Calculations on BeZnSe2 [P-4m2] (temperature: 300) with DFT-HSE06 yield a phonon thermal conductivity in the direction of highest conductivity at 300 K from HSE06 Boltzmann transport calculations of 24.98 W/(m K), an average isotopically pure lattice thermal conductivity at 300 K (BTE, HSE06) of 25.31 W/(m K), a HSE06-BTE ratio of four-phonon to total scattering for heat-conducting modes at T = 300 K of 8.4 %, a HSE06 BTE mean free path Λ50 at 50% thermal conductivity accumulation at 300 K of 116.2 nm, an a-axis lattice thermal conductivity at 300 K (BTE, HSE06) of 24.98 W/(m K) and a lattice thermal conductivity κb at 300 K from HSE06 BTE calculations of 24.98 W/(m K).
With DFT-HSE06, we obtain for Zn3MoN4 [Pmn21] a phonon thermal conductivity in the direction of highest conductivity at 300 K from HSE06 Boltzmann transport calculations of 34.08 W/(m K) and a bulk-normalised phonon thermal conductivity κph/κph,bulk at grain size d = 50 nm and T = 300 K (HSE06) of 27.1 %.
Calculations on Te2O5 (ditellurium pentoxide) [P21212] (temperature: 300) with DFT-HSE06 yield a phonon thermal conductivity in the direction of highest conductivity at 300 K from HSE06 Boltzmann transport calculations of 8.27 W/(m K), an average isotopically pure lattice thermal conductivity at 300 K (BTE, HSE06) of 5.40 W/(m K), a HSE06-BTE ratio of four-phonon to total scattering for heat-conducting modes at T = 300 K of 10.0 %, a HSE06 BTE mean free path Λ50 at 50% thermal conductivity accumulation at 300 K of 30.9 nm, an a-axis lattice thermal conductivity at 300 K (BTE, HSE06) of 2.31 W/(m K) and a lattice thermal conductivity κb at 300 K from HSE06 BTE calculations of 8.27 W/(m K).
Calculations on LiSbO3 [Pnna] with DFT-HSE06 yield a phonon thermal conductivity in the direction of highest conductivity at 300 K from HSE06 Boltzmann transport calculations of 4.27 W/(m K).
Calculations on rutile tin dioxide [P42/mnm] (temperature: 300, grain: 20) with DFT-HSE06 yield a phonon thermal conductivity in the direction of highest conductivity at 300 K from HSE06 Boltzmann transport calculations of 61.27 W/(m K), an average isotopically pure lattice thermal conductivity at 300 K (BTE, HSE06) of 49.53 W/(m K), a HSE06-BTE ratio of four-phonon to total scattering for heat-conducting modes at T = 300 K of 3.3 %, a HSE06 BTE mean free path Λ50 at 50% thermal conductivity accumulation at 300 K of 83.7 nm, an a-axis lattice thermal conductivity at 300 K (BTE, HSE06) of 39.71 W/(m K) and a lattice thermal conductivity κb at 300 K from HSE06 BTE calculations of 39.71 W/(m K). Experiment gives SnO2 (P42/mnm) a thermal conductivity of 55 W/(m K) (rutile, in the basal plane).
With DFT-HSE06, we obtain for Sc2MgO4 [Fd-3m] a phonon thermal conductivity in the direction of highest conductivity at 300 K from HSE06 Boltzmann transport calculations of 23.16 W/(m K).